Computed values

Formula & Symmetry & Case & Theory & Remark & Result \\
\hline
MnAlSi & P4/nmm & - & PBE & - & energy of formation -0.41 eV per atom \\
GaBNP & P3m1 & +3.6% biaxial strain in the (0001) plane & MACE-MPA-0+D3(BJ) (machine-learned potential) & - & volume 12.4 Å³ per atom \\
RbAlC4 & P6222 & - & DD-r2SCANH with spin-orbit coupling & - & excess of the least direct gap over the band gap by DD-r2SCANH 0.13 eV \\
ZrCdTl2S4 & #15 & - & r2SCAN & - & density 6.35 g/cm³; energy above competing phases 39 meV/atom; cohesive energy 3.89 eV/atom \\
plumbous sulfate & #31 & - & r2SCAN+rVV10 & - & hole mass (harmonic mean over directions) 0.675 m_e; shear modulus (Hill average) 16.38 GPa; Young's modulus (Hill average) 44.53 GPa \\
ZnLi4N2 & #71 & NSP calculation & r2SCAN & - & density 2.21 g/cm³; cohesive energy 2.92 eV/atom \\
LaSr3Sb3 & #161 & - & r2SCAN & - & volume 35.2 Å³ per atom \\
SnPbSSe & #160 & - & PBEsol & without LO-TO splitting & top optical phonon 185 cm⁻¹ \\
ordered Rb0.5K0.5I & #166 & - & r2SCAN+rVV10 & - & energy of formation -1.70 eV per atom \\
La4Ni3 & I-43d & - & PBEsol & - & density 7.35 g/cm³; states at Fermi level 1.14 per eV per atom \\
PtHfS4 & #12 & - & r2SCAN+rVV10 & - & density 6.635 g/cm³; mean distance to the nearest neighbour 2.439 Å; lattice constant a 12.89 Å; lattice constant b 3.583 Å; lattice constant c 5.960 Å; β of the conventional cell 114.1 ° \\
GaScO3 & #62 & - & MACE-MPA-0 (machine-learned potential) & - & energy relative to the R3c structure 13.81 meV/atom \\